Simulation summary

Task: estimate the DFT-r2SCAN result for Ba₃RhGa₃ (C2/m, monoclinic).
Answer: states at the Fermi level per eV per atom of its element (Ba 5d) 0.53, states at the Fermi level per eV per atom of its element (Rh 4d) 0.52, states at the Fermi level per eV per atom of its element (Ga 4s) 0.031 and states at the Fermi level per eV per atom of its element (Ga 4p) 0.64

Q: What does r2SCAN+rVV10 with HSE06 band edges give for the rhodium(110)/1L tin selenide junction (remark: the sheet didn't stay whole; this method failed a lab check: a barrier's change between two contacts, against spectra)?
A: The electron barrier is 0.647 eV and the hole barrier is 0.899 eV.

Q: What does DFT-r2SCAN give for ScPtCuSn (F-43m, cubic)?
A: The states at the Fermi level is 0.32 per eV per atom.

Task: estimate the DFT-r2SCAN result for Gd2CoSi2 (C2/m).
Answer: resistivity times mean free path along worst axis 46.9 ×10⁻¹⁶ Ω m² and spin polarisation of current -6 %

Q: What does r2SCAN with HSE06 band edges give for Cl_{Se} in Ba₂B₄Se₁₃ (P2₁/c, monoclinic) (site 4e at 0.46 0.23 0.94, in the growth that favours it most)?
A: The formation energy with Fermi level at valence band top (charge +1) is 0.56 eV, the formation energy with Fermi level at valence band top (charge 0) is 1.30 eV and the formation energy with Fermi level at valence band top (charge -1) is 2.18 eV.

Q: What does DFT-HSE06 give for TiCuPtAl (F-43m)?
A: The lowest optical phonon at the zone centre (negative if imaginary) is 99.86 cm⁻¹.

Task: estimate the r2SCAN+rVV10 result for Ge₂₉Se₄₆S₂₅ glass (at.%) (remark: a learned potential made the glass; this method failed its lab check; its conductivities tend to be low).
Answer: Allen-Feldman thermal conductivity (100 K) 0.126 W/(m K), Allen-Feldman thermal conductivity (150 K) 0.135 W/(m K), Allen-Feldman thermal conductivity (200 K) 0.140 W/(m K), Allen-Feldman thermal conductivity (250 K) 0.142 W/(m K), Allen-Feldman thermal conductivity (400 K) 0.145 W/(m K) and Allen-Feldman thermal conductivity (500 K) 0.146 W/(m K)

Task: estimate the DFT-r2SCAN result for HfNi₅ (P6/mmm, hexagonal).
Answer: unscreened plasma energy of free electrons 4.35 eV, least unscreened plasma energy over polarisations 4.11 eV, lowest plasmon 14.51 eV, plasmonic quality −ε1/ε2 at 633 nm 0.33, sunlight absorbed by an opaque piece 32 % and daylight through a 10 nm film 20 %

Q: What does DFT-r2SCAN give for InGa₃P₂Sb₂ (P-4m2, tetragonal) (-3% biaxial strain in the (001) plane) (remark: without LO-TO splitting)?
A: The highest zone-center phonon frequency is 345 cm-1.

Task: estimate the DFT-r2SCAN result for Cu₂SBr₂ (C2/m, monoclinic).
Answer: unscreened plasma energy of free electrons 1.47 eV, least unscreened plasma energy over polarisations 1.11 eV, lowest plasmon 16.95 eV, sunlight absorbed by an opaque piece 77 %, daylight through a 10 nm film 87 % and width of hyperbolic range 0.16 eV

Q: What does r2SCAN with HSE06 band edges give for Sr_{Ag} in AgMg₂GaS₄ (I-42m, tetragonal)?
A: The transition level above valence band (+1/0) is 3.20 eV and the transition level below conduction band (+1/0) is 0.06 eV.

Task: estimate the DFT-r2SCAN result for TiRhPdIn (I-4m2, tetragonal).
Answer: electrons per atom (filled shells, In 5s) 1.1, band centre from the Fermi level (filled shells, In 5s) -6.77 eV, electrons per atom (filled shells, In 5p) 2.4 and band centre from the Fermi level (filled shells, In 5p) -3.54 eV

Task: estimate the DFT-r2SCAN result for Ag₃RuCl₂F₆ (C2/m, monoclinic).
Answer: field gradient Vzz (Ru) -4.49 ×10²¹ V/m², field gradient's asymmetry (Ru) 0.07, quadrupole coupling size (Ru) 50.0 MHz, highest NQR line (Ru) 15.0 MHz, field gradient Vzz (Cl) 8.61 ×10²¹ V/m² and field gradient's asymmetry (Cl) 0.88

Task: estimate the r2SCAN+rVV10 result for chalcopyrite magnesium silicon arsenide.
Answer: density 3.62 g/cm³, energy above competing phases -21 meV/atom and cohesive energy 3.60 eV/atom

Task: estimate the DFT-r2SCAN result for Hf₂Co₃Ru (R-3m, rhombohedral).
Answer: site moments (Hf) -0.23 μB, site moments (Ru) 0.55 μB and site moments (Co) 1.56 μB

Task: estimate the DFT-r2SCAN result for La₃GaOS₅ (Pnma, orthorhombic).
Answer: distance to the next valence band 0.19 eV

Q: What does r2SCAN with HSE06 band edges give for Sn_{Bi} in SrBiO₂Br (Cmcm, orthorhombic)?
A: The emission width at 300 K (electron capture at charge 0) is 0.62 eV.

Task: estimate the DFT-r2SCAN result for LaMg₂Sn (P4/mmm, tetragonal).
Answer: plasma frequency 4.38 eV, rms Fermi velocity 6.87 ×10⁵ m/s, resistivity times mean free path 18.1 ×10⁻¹⁶ Ω m², lowest plasma frequency 4.35 eV, highest plasma frequency 4.40 eV and resistivity times mean free path along best axis 17.7 ×10⁻¹⁶ Ω m²

Task: estimate the DFT (LDA) result for MgZn5SSe5 (Cm).
Answer: mean electron effective mass 0.09 m_e

Task: estimate the DFT-r2SCAN result for Cs₂KRuO₄ (I-4, tetragonal).
Answer: Neel temperature 1.7 K, mean field temperature 4.0 K, Curie Weiss temperature -4.8 K, magnon bandwidth 2.3 meV and fastest magnon speed 1.7 km/s

Task: estimate the DFT-r2SCAN result for the (101) surface of Y2AlGe2Si (Pnma).
Answer: work function 3.1 eV

Q: What does r2SCAN+rVV10 give for a platinum(001) coating on germanium dioxide (110) (rutile structure)?
A: The spacing is 1.72 Å.

Task: estimate the HSEsol result for NaCuTa2S4 (R3m).
Answer: volume 16 Å³/atom

Q: What does r2SCAN+rVV10 give for C₁₈H₁₃ClN₂O (P-1, triclinic)?
A: The energy above hull is 257 meV/atom, the cohesive energy is 5.26 eV/atom and the density is 1.49 g/cm³.